LiBaSbCl6 (P312) by r2SCAN+rVV10 → ΔE_hull 68 meV per atom, crystal binding energy relative to isolated atoms 3.52 eV/atom, density 3.07 g cm⁻³, spin-orbit-corrected formation energy per atom -1.898 eV/atom